Calculated properties

DFT-PBEsol run on Sn3CuAg2 [R-3c] finished: unit cell volume (hexagonal axes, 36 atoms) = 760.7 Å³
DFT (r2SCAN) run on LiHf2Zr3Ga3 [P63/mcm, no. 193] finished: unit cell volume (Z = 2) = 343.4 Å³, volume per atom = 19.08 Å³
PBEsol+U run on Ag6SiMoO8 [R3, no. 146] (remark: doubtful: it relaxed to a cell whose proportions differ from the given one's by over 8%) finished: cell volume (hexagonal axes, Z = 3) = 690.2 Å³
DFT-PBEsol run on Sn2SbCl [P-6m2] finished: cell volume (Z = 1) = 117.6 Å³, volume per atom = 29.40 Å³
DFT (LDA) run on ScGaSe2Te [R3m] finished: cell volume (hexagonal axes) = 343.4 Å³, number of atoms in the cell = 15
PET-OMat-S (machine-learned potential) run on InSbSnS [R3m, no. 160] finished: unit cell volume (hexagonal axes, Z = 3) = 383.3 Å³, volume per atom = 31.94 Å³
r²SCAN+D3(BJ) run on Zr2TaS5Te [Cm] finished: unit cell volume = 418.4 Å³, number of atoms in the cell = 18, volume per atom = 23.24 Å³
DFT-PBEsol run on Na2LaBiSe4 [P2/m] finished: volume of the conventional unit cell = 216.4 Å³, number of formula units Z = 1, volume per atom = 27.05 Å³
DFT-PBEsol run on Ti3VAl2C2 [P3m1, no. 156] finished: cell volume = 104.6 Å³, number of atoms in the cell = 8
MACE-MPA-0 (machine-learned potential) run on AgCu2PTe4 [I-42m] finished: conventional cell volume = 443.5 Å³, number of atoms in the cell = 16
DFT (r2SCAN) run on Pd6S [R-3m, no. 166] finished: unit cell volume (hexagonal axes) = 314.6 Å³, number of atoms in the cell = 21, volume per atom = 14.98 Å³
DFT-PBEsol run on CdGa4Sb4S [Cm, no. 8] finished: cell volume (20 atoms) = 558.0 Å³, volume per atom = 27.90 Å³
r²SCAN+D3(BJ) run on SnZr2Se3S3 [P1, no. 1] finished: cell volume V = 222.6 Å³, number of atoms in the cell = 9, volume per atom = 24.73 Å³
revPBE run on HfZrN2 [P3m1, no. 156] finished: unit cell volume = 194.4 Å³, number of formula units Z = 4
DFT (r2SCAN) run on Cu3HgC [Pm-3m] finished: volume of the unit cell (Z = 1) = 63.00 Å³
HSE06+D3(BJ) run on Cu2TiSnO6 [Pmm2, no. 25] (remark: not the ground state) finished: cell volume V (Z = 1) = 115.5 Å³
PET-OMat-S (machine-learned potential) run on CdZrNSb [P3m1] finished: cell volume V = 99.73 Å³, number of formula units Z = 1
r²SCAN+D3(BJ) run on AlAs [Pa-3] finished: cell volume (Z = 8) = 332.8 Å³
MACE-MPA-0 (machine-learned potential) run on bcc tungsten finished: unit-cell volume = 32.00 Å³, number of atoms in the cell = 2
DFT-PBEsol run on Ta4TiV3Fe4 [P2/m, no. 10] finished: unit cell volume (12 atoms) = 163.5 Å³
DFT (r2SCAN) run on TaRh3Ge3 [Cmcm, no. 63] finished: unit cell volume (28 atoms) = 420.6 Å³
r²SCAN+U run on LiVO3 [P21/c] finished: unit-cell volume (Z = 8) = 472.0 Å³, volume per atom = 11.80 Å³
rMS-RPBEl run on NbCu2 [I4/mmm, no. 139] finished: unit cell volume = 82.10 Å³, number of atoms in the cell = 6
DFT (r2SCAN) run on CsBa2TaNb2O10 [P4/mmm] finished: unit-cell volume (Z = 1) = 249.6 Å³